Simulation summary

| Crystal | Space group | System | Functional | Remark | Result |
|---|---|---|---|---|---|
| Mg2Zn3SeS4 | I-4m2 | - | r2SCAN | - | Fröhlich coupling constant α for electrons 0.667; electron polaron stabilization energy 29 meV; conduction-band polaron mass 0.25 m0; average LO phonon energy 43 meV |
| Cu$_{2}$HfTe$_{3}$ | C2/m | temp. 600 K | r2SCAN | - | median heat-carrier MFP 25 nm; median speed of heat-carrying phonons 1.7 km s⁻¹; median relaxation time τ of the heat carriers 14 ps |
| vertical MoTeS/molybdenum ditelluride heterostructure of monolayers | - | - | r²SCAN+rVV10 with HSE06 band edges | this method failed a lab check: barrier for holes | valence-band edge of MoTe$_{2}$ above that of MoTeS 1.01 eV |
| rhombohedral trinickel diselenide (10-11)/cubic zinc aluminate (100) | - | - | r²SCAN+rVV10 with HSE06 band edges | this method failed a lab check: a barrier's change between two metals on one substrate | Schottky barrier Φ$_{n}$ 2.48 eV; Schottky barrier Φ$_{p}$ 3.56 eV |
| CuFe$_{3}$O$_{6}$ | Ia-3 | double counting: following, kelvin: 600 | PBEsol+DMFT at 600 K, paramagnetic | - | charge gap of the paramagnetic DMFT solution 0.0 eV; largest long-time local moment (z component, paramagnetic DMFT) 4.51 Bohr magnetons; largest unscreened (instantaneous) local moment along one axis within DMFT 4.57 Bohr magnetons |
| Hf$_{5}$Si$_{3}$–silicon(110) interface, with interfacial Sr | - | - | r2SCAN | - | γ$_{int}$ 0.97 J m⁻² |
| Pt$_{2}$AuIn | I4/mmm | - | r2SCAN | - | atomic volume 16.8 Å³ per atom |
| Li$_{4}$PdPuO$_{6}$ | C2 | - | r2SCAN | - | energy above the convex hull 78 meV per atom; cohesion energy 4.63 eV atom⁻¹; calculated density 6.48 g/cc; DFT+SOC formation energy -2.089 eV atom⁻¹ |
| C$_{6}$H$_{15}$NO$_{4}$ | C2 | - | r²SCAN+rVV10 | - | bandgap pressure coefficient α$_{P}$ -19.4 meV/GPa; computed bandgap volume deformation potential α$_{V}$ 0.30 eV; computed dE_g^dir/d ln V 0.75 eV; bulk modulus 15.7 GPa |
| Sn$_{2}$WMoTe$_{8}$ | P3m1 | - | LDA | - | density of states within about 0.4 eV of the Fermi energy 0.374 states/eV per atom |
| KAgPd$_{2}$F$_{8}$ | P2/m | - | r2SCAN | - | shortest Pd–F bond length 1.93 Å; shortest Ag–F bond length 2.35 Å; shortest K–F bond length 2.50 Å |
| La$_{2}$Cu$_{15}$Al$_{2}$ | R-3m | - | r2SCAN | - | average QTAIM charge of La 1.48 e; average QTAIM charge of Cu -0.32 e; average QTAIM charge of Al 0.96 e |
| GdCuO$_{2}$ | P6$_{3}$/mmc | - | r2SCAN | - | net spin moment 0.00 μB/atom |
| SrSc$_{2}$F$_{8}$ | C2/m | temp. 300 K | r2SCAN | - | lattice thermal conductivity κ$_{L}$ in the a direction 3.4 W/m-K; κ$_{L}$ along b 2.7 W/m-K; κ$_{lat}$ (c axis) 3.4 W/m-K |
| AgCu2SbSe4 | I-42m | - | HSE06 | - | density of states within about 0.4 eV of the Fermi energy 0.026 states/eV per atom |
| MgNi$_{5}$ | Cmmm | - | r2SCAN | - | closest Ni–Ni contact distance 2.43 Å; shortest Mg–Ni bond length 2.52 Å |
| Cs3SrGe2Cl9 | P-3m1 | - | r²SCAN+rVV10 | - | energy above the convex hull 39 meV per atom; cohesion energy 3.55 eV atom⁻¹; calculated density 3.39 g/cc |
| CaCu$_{3}$Ga$_{2}$Nb$_{2}$O$_{12}$ | Pn-3 | - | r2SCAN | - | computed bandgap energy 1.53 eV |
| InAlGaAs2Sb | Cm | - | HSE06 | - | atomic volume 26.8 Å³ per atom |
| Zr$_{3}$SBr$_{7}$ | P3m1 | - | r²SCAN+rVV10 | - | in-plane (ab) hole effective mass 10 m0; c-axis hole mass m$_{h}$,c 14 m0 |
| CuScHfSe$_{4}$ | Imma | $\mathrm{V_{Se}}$ center, atomic position 8i: 0.24, 0.25, 0.01 | r²SCAN with HSE06 band edges | further charges may be stable | ε(2+/+) − E$_{v}$ 0.57 eV; E$_{c}$ − ε(2+/+) 0.02 eV; ε(+/0) − E$_{v}$ 0.58 eV; E$_{c}$ − ε(+/0) 0.01 eV |
| Fr$_{2}$AsOClF$_{4}$ | I4mm | - | r2SCAN | - | atomic volume 24.1 Å³ per atom |
| La$_{2}$RhPt$_{7}$P | Amm2 | - | r2SCAN | - | bare conduction-electron plasma energy E$_{p}$ 3.77 eV; minimum unscreened plasma energy over polarizations 2.78 eV; energy of the lowest plasmon mode 12.62 eV; plasmonic FOM (−Re ε/Im ε) at 633 nm 0.16; opaque-surface solar absorptance α$_{sol}$ 39 %; luminous transmittance T$_{lum}$ for a 10 nm thin film 21 % |
| chalcopyrite CdSiAs$_{2}$ | - | temp. 600 K | r2SCAN | - | lattice contribution to the thermal conductivity 3.4 W/m-K; isotopically pure lattice thermal conductivity 3.4 W/m-K; lattice thermal conductivity at a grain size of 100 nm 1.8 W/m-K; phonon thermal diffusivity 2.0 mm²/s; C$_{V}$ per unit volume 1.69 MJ/(m³ K); anharmonic phonon linewidth as a percentage of phonon frequency (weighted by heat capacity) 2.3 |